Compound  Symmetry  Method  Result
Mg3Sc2SiO8  Cm  HSE06  unit-cell volume 305.2 Å³; number of formula units Z 2
TiTaRu2 intermetallic  P4/mmm  PBEsol  conventional cell volume 59.01 Å³; number of atoms in the cell 4
zinc-blende GaP  F-43m  PBEsol  volume of the unit cell (8 atoms) 160.6 Å³
thulium bismuth oxide (TmBiO3)  R-3  HSE06  volume of the conventional unit cell (hexagonal axes) 451.2 Å³; number of atoms in the cell 30; volume per atom 15.04 Å³